Simulation summary

tetragonal BaMo2O6Sr (P4/mmm) was studied in DFT-PBEsol, where its unit cell volume (10 atoms) equals 126.8 Å³.
Within DFT-HSE06, rhombohedral CdP2Rb4 (R-3m) is found to have a unit cell volume (hexagonal axes, 21 atoms) of 860.8 Å³.
orthorhombic ClSeY (Pmmn) was studied in r²SCAN+D4, where its unit cell volume (6 atoms) equals 173.6 Å³.
orthorhombic CuGa2Mg3 (Ibam) was studied in DFT-r2SCAN, where its unit cell volume (Z = 4) equals 436.1 Å³.